Computed values

r²SCAN+rVV10 gives NaNb2S4 [P3m1] a volume of the conventional unit cell (7 atoms) of 134.7 Å³.
r2SCAN gives tetragonal La3Si2 [P4/mbm] a volume of the conventional unit cell (10 atoms) of 282.8 Å³ and a volume per atom of 28.28 Å³.
PBEsol predicts that monoclinic Cu3P2Y [C2/m] has a volume of the conventional unit cell of 345.9 Å³ and a number of formula units Z of 4.
PBEsol predicts that orthorhombic Mo4N3 [Cmmm] has a volume of the conventional unit cell of 149.5 Å³, a number of formula units Z of 2 and a volume per atom of 10.68 Å³.
r²SCAN+D3(BJ) gives monoclinic Sb2Te3 [C2/m] a volume of the conventional unit cell (10 atoms) of 327.8 Å³ and a volume per atom of 32.78 Å³.
PBEsol gives tetragonal C2MgNi [P4/nmm] a volume of the conventional unit cell (Z = 2) of 81.57 Å³ and a volume per atom of 10.20 Å³.
PBEsol gives orthorhombic B4MoNbReV [Amm2] a volume of the conventional unit cell (Z = 4) of 320.4 Å³.
HSE06 predicts that tetragonal AlMg6Sn [P4/mmm] has a volume of the conventional unit cell of 172.5 Å³, a number of formula units Z of 1 and a volume per atom of 21.56 Å³.
MACE-MPA-0 (machine-learned potential) gives orthorhombic Ca4O8SiTi [Cmmm] a volume of the conventional unit cell of 327.9 Å³, a number of atoms in the cell of 28 and a volume per atom of 11.71 Å³.
MACE-MPA-0 (machine-learned potential) gives tetragonal Au4La5YZn2 [I4mm] a volume of the conventional unit cell of 632.2 Å³, a number of formula units Z of 2 and a volume per atom of 26.34 Å³.
SCC-DFTB (tight binding) predicts that diamond cubic Si [Fd-3m] has a volume of the conventional unit cell (8 atoms) of 162.7 Å³.
PBEsol predicts that orthorhombic C4FeSc3 [Immm] has a volume of the conventional unit cell of 172.6 Å³ and a number of formula units Z of 2.